First-principles data

| compound | symmetry | theory | remark | result |
|---|---|---|---|---|
| trigonal Sn$_2$Sb$_2$Te$_5$ | P3m1 | rev-vdW-DF2 | - | total magnetic moment 0.00 μB per formula unit |
| Al2BiP | I-42d | HSE06 | - | total magnetic moment 0.00 μB per formula unit |
| triclinic BiTiOsO$_6$ | P1 | HSE06 | - | total spin moment 0.00 μB per formula unit |
| tetragonal CaNi$_2$Si$_3$ | I4/mmm | r²SCAN | - | magnetic moment per formula unit 0.00 μB |
| cubic Ba$_2$NiWO$_6$ | Fm$\bar{3}$m | r²SCAN | - | total spin moment per formula unit 0.00 μB |
| ZnO | - | r²SCAN+rVV10 | - | net moment 0.00 μB/formula unit |
| L12 Pd$_3$Fe | - | GGA-PBE | - | magnetic moment 4.34 μB/formula unit |
| monoclinic ZnAl$_3$GeN$_5$ | P2$_1$ | r²SCAN | - | total spin moment per formula unit 0.00 μB |
| orthorhombic Cs$_2$CuCl$_4$ | Pnma | r²SCAN0 | - | magnetic moment per formula unit 1.00 μB |
| tetragonal Zr$_2$TaGe$_2$ | P4/mbm | r²SCAN+rVV10 | - | magnetic moment per formula unit 0.00 μB |
| trigonal Mn$_4$Hg$_2$S$_5$Se | P3m1 | r²SCAN | another spin order may be lower | net moment 20.00 μB/formula unit |
| monoclinic CuSO$_4$ | C2/c | mBEEF | other calculations of this phase find no net moment | magnetic moment 1.00 μB per formula unit |